DFT results

CoMo2Sb2O10 (space group C2/c) was studied in r2SCAN+U, where its volume of the unit cell equals 804.6 Å³ and its number of formula units Z equals 4.
Within r²SCAN, orthorhombic Li2GeI4 (space group Fmm2) is found to have a volume of the unit cell (Z = 4) of 900.5 Å³ and a volume per atom of 32.16 Å³.
Within GGA-PBEsol, cubic Ba2ZrSnO6 (space group Fm-3m) is found to have a volume of the unit cell (40 atoms) of 573.3 Å³.
Within GGA-PBEsol, tetragonal La6ZnGaIn4 (space group I4/mmm) is found to have a volume of the unit cell of 674.3 Å³ and a number of atoms in the cell of 24.
orthorhombic LiLa4AuO8 (space group Cmmm) was studied in GGA-PBE, where its volume of the unit cell (Z = 2) equals 419.7 Å³.
Within r²SCAN, monoclinic Cu5Sn (space group C2/m) is found to have a volume of the unit cell (12 atoms) of 157.8 Å³ and a volume per atom of 13.15 Å³.
Within r²SCAN, yttrium aluminum garnet (Y3Al5O12) is found to have a volume of the unit cell of 1733 Å³ and a number of atoms in the cell of 160.
Within r2SCAN+rVV10, monoclinic USe2Cl2 (space group C2/m) is found to have a volume of the unit cell (Z = 4) of 560.2 Å³.
rhombohedral LaAlF6 (space group R-3m) was studied in r²SCAN, where its volume of the unit cell (hexagonal axes, 24 atoms) equals 276.5 Å³.
monoclinic NH4In4IBr4 (space group Cm) was studied in r2SCAN+rVV10, where its volume of the unit cell equals 673.4 Å³ and its number of formula units Z equals 2.
Within r2SCAN+U, monoclinic SrIn2NpBr8 (space group P2/m) is found to have a volume of the unit cell of 473.2 Å³ and a number of atoms in the cell of 12.
trigonal TaWCSe2 (space group P3m1) was studied in HSE06+D3(BJ), where its volume of the unit cell equals 78.22 Å³ and its number of atoms in the cell equals 5.
tetragonal Rb2NaSbI6 (space group P4/mmm) was studied in MACE-MPA-0 (machine-learned potential), where its volume of the unit cell equals 471.6 Å³ and its number of formula units Z equals 1.
Within r2SCAN+D3(BJ), monoclinic TaPdTe2 (space group P2_1/c) is found to have a volume of the unit cell (Z = 4) of 387.8 Å³.
Within r²SCAN, BaIrO4 (space group C2/c) is found to have a volume of the unit cell (Z = 4) of 393.3 Å³.
Within r²SCAN, orthorhombic PbMgCdO4 (space group Imma) is found to have a volume of the unit cell (Z = 4) of 376.3 Å³.
Within r²SCAN, Nb2MoSn (space group P42/mmc) is found to have a volume of the unit cell of 142.6 Å³ and a number of atoms in the cell of 8.
rhombohedral Al2NP (space group R-3m) was studied in GGA-PBEsol, where its volume of the unit cell (hexagonal axes) equals 141.9 Å³ and its number of formula units Z equals 3.
Within r²SCAN, orthorhombic Nb2Al (space group Fmmm) is found to have a volume of the unit cell (Z = 4) of 207.8 Å³.
YbPdSb (space group Pnma) was studied in r²SCAN, where its volume of the unit cell equals 264.7 Å³, its number of atoms in the cell equals 12 and its volume per atom equals 22.06 Å³.
MgHg2Zn2Se5 (space group I-4m2) was studied in r²SCAN, where its volume of the unit cell equals 520.7 Å³ and its number of formula units Z equals 2.
cubic NaAg2AlBr6 (space group Fm-3m) was studied in PET-MAD-S 1.6 (machine-learned potential), where its volume of the unit cell (Z = 4) equals 1121 Å³.
monoclinic As2SSeBrCl (space group Pm) was studied in r2SCAN+D3(BJ)-ATM, where its volume of the unit cell (12 atoms) equals 291.9 Å³ and its volume per atom equals 24.33 Å³.
Within r2SCAN+rVV10, monoclinic Ni3RuSb3 (space group Cc) is found to have a volume of the unit cell of 453.9 Å³, a number of formula units Z of 4 and a volume per atom of 16.21 Å³.
Ba3In2O6 (space group I4/mmm) was studied in PET-MAD-S 1.6 (machine-learned potential), where its volume of the unit cell (Z = 2) equals 382.8 Å³.
monoclinic Sc6O5N (space group C2/m) was studied in r²SCAN, where its volume of the unit cell equals 266.2 Å³, its number of formula units Z equals 2 and its volume per atom equals 11.09 Å³.
tetragonal Cs2InCl5 (space group P4/mmm) was studied in r2SCAN+SOC, where its volume of the unit cell equals 288.9 Å³, its number of atoms in the cell equals 8 and its volume per atom equals 36.11 Å³.
Within CHGNet 0.3.0 (machine-learned potential), B2 iron monosilicide is found to have a volume of the unit cell of 21.00 Å³ and a number of formula units Z of 1.
Within GGA-PBEsol, hexagonal ScHf3C2Te2 (space group P-6m2) is found to have a volume of the unit cell (Z = 2) of 274.7 Å³ and a volume per atom of 17.17 Å³.
Within r2SCAN+rVV10, monoclinic AsSeI (space group P2_1/c) is found to have a volume of the unit cell of 360.6 Å³, a number of atoms in the cell of 12 and a volume per atom of 30.05 Å³.
monoclinic CsNpI4 (space group C2/c) was studied in r2SCAN+U, where its volume of the unit cell equals 1277 Å³, its number of atoms in the cell equals 24 and its volume per atom equals 53.20 Å³.
Within r²SCAN, orthorhombic TaH (tantalum monohydride) (space group Cccm) is found to have a volume of the unit cell of 81.80 Å³, a number of atoms in the cell of 8 and a volume per atom of 10.22 Å³.